Simulation summary

OFR2 predicts that La<sub>3</sub>Fe<sub>2</sub>B<sub>2</sub>N<sub>3</sub> (I4/mmm) has a total spin moment of 2.84 μB per formula unit.

HSE06 hybrid DFT predicts that Rb2Zn3O4 (C2/c) has a total magnetic moment of 0.00 μB/formula unit.

DFT (PBEsol) predicts that Li<sub>3</sub>UO<sub>4</sub> (I4/mmm) (remark: other calculations of this phase find no net moment) has a magnetic moment per formula unit of 1.00 μB.

r2SCAN meta-GGA gives Y<sub>4</sub>O (P-3m1) (remark: the magnetic order is undecided) a net moment of 0.56 μB per formula unit.

rev-vdW-DF2 predicts that chlorine nitrate (Pc) has a net moment per formula unit of 0.00 μB.

HSE06+D3 predicts that BaTe2 (P63/mmc) has a total spin moment of 0.00 μB/formula unit.

r2SCAN meta-GGA predicts that K<sub>3</sub>NpO<sub>2</sub>F<sub>5</sub> (I4<sub>1</sub>/amd) has a net magnetic moment per formula unit of 1.00 μB.

r2SCAN meta-GGA gives KHf<sub>2</sub>Se<sub>6</sub> (Immm) a total magnetic moment of 0.00 μB/formula unit.

r2SCAN meta-GGA gives Cs2PdClF3 (Amm2) a magnetic moment of 0.00 μB per formula unit.

r2SCAN meta-GGA gives VMoBr6 (R-3) (remark: another spin order may be lower) a total spin moment per formula unit of 5.00 μB.

DFT (PBE) predicts that Ag<sub>2</sub>BaSnS<sub>4</sub> (I222) has a magnetic moment per formula unit of 0.00 μB.

r2SCAN meta-GGA gives Tl4SnSe2S2 (P-1) a magnetic moment of 0.00 μB per formula unit.

HSE06 hybrid DFT gives MgPa<sub>2</sub>O<sub>6</sub> (P-31m) a total magnetic moment per formula unit of 0.00 μB.

r2SCAN meta-GGA gives U<sub>5</sub>CAs<sub>2</sub>S<sub>2</sub> (C2/m) a total magnetic moment of 0.00 μB/formula unit.

DFT (PBEsol) predicts that VPd<sub>6</sub>In (P4/mmm) has a net magnetic moment of 0.14 μB per formula unit.

r²SCAN+rVV10 predicts that Sc<sub>3</sub>Ni<sub>2</sub>As<sub>3</sub> (Imm2) has a total spin moment of 0.00 μB/formula unit.

HSE06+D3 predicts that CsK<sub>4</sub>SbTe (P4/mmm) has a total magnetic moment per formula unit of 0.00 μB.

r2SCAN meta-GGA predicts that TiMoS (P4/nmm) has a magnetic moment per formula unit of 0.00 μB.

r²SCAN+rVV10 gives KAg<sub>3</sub>Cu<sub>2</sub>S<sub>3</sub> (P6<sub>3</sub>/mcm) a magnetic moment of 0.00 μB per formula unit.

r2SCAN meta-GGA gives Ta<sub>2</sub>Mo<sub>2</sub>C<sub>3</sub> (I4/mmm) a total magnetic moment of 0.00 μB per formula unit.

r2SCAN meta-GGA predicts that Cr<sub>3</sub>PO<sub>7</sub> (R3m) (remark: another spin order may be lower) has a total spin moment per formula unit of 9.00 μB.

r2SCAN meta-GGA gives CdZnF<sub>4</sub> (C2/c) a total magnetic moment of 0.00 μB per formula unit.

r²SCAN+rVV10 predicts that Sc<sub>2</sub>HfSe<sub>4</sub> (P2/m) has a net magnetic moment per formula unit of 0.00 μB.

r²SCAN+D4 predicts that C14H20CuF12N2O2 (P2/c) (remark: another spin order may be lower) has a total magnetic moment of 1.00 μB/formula unit.

r²SCAN-L gives CrTi2NbN4 (P2/m) (remark: another spin order may be lower) a net magnetic moment of 2.00 μB/formula unit.

r2SCAN meta-GGA predicts that TiFe<sub>6</sub>Ge (P4/mmm) has a net magnetic moment of 13.3 μB/formula unit.

r²SCAN+rVV10 predicts that W2O3I4 (C2/m) (remark: the magnetic order is undecided) has a net moment of 0.43 μB per formula unit.

SCAN predicts that manganous oxide (I-4m2) has a net magnetic moment per formula unit of 0.00 μB.

r2SCAN meta-GGA predicts that Cu<sub>2</sub>U<sub>3</sub>S<sub>7</sub> (P6<sub>3</sub>) has a total spin moment of 6.0 μB per formula unit.

r²SCAN+U gives Ni<sub>5</sub>HfO<sub>4</sub>(BO<sub>3</sub>)<sub>2</sub> (Pnma) a total spin moment per formula unit of 0.00 μB.

r²SCAN+U predicts that magnesium ferrite (P2<sub>1</sub>/c) has a net magnetic moment of 0.00 μB/formula unit.

DFT (PBE) gives cadmium(II) telluride (Fddd) a magnetic moment per formula unit of 0.00 μB.